Computed values

Au2In3Ga [P-4m2] / DFT-r2SCAN / elastic constant C11 104 GPa / elastic constant C12 54.6 GPa / elastic constant C13 59.3 GPa / elastic constant C33 93.9 GPa / elastic constant C44 22.0 GPa / elastic constant C66 17.2 GPa
orthorhombic BaSr2Ca10 [Fmmm] / DFT-r2SCAN / elastic constant C44 9.5 GPa / elastic constant C55 6.3 GPa / elastic constant C66 6.4 GPa